La1 S1 Sb1(100) slab [#129], a half layer of La1 S1 Sb1 termination above La1 S1 Sb1 / r2SCAN+rVV10 / work function 3.86 eV
F8 K3 W1 [#36] / HSE06 hybrid DFT / theoretical band gap 2.04 eV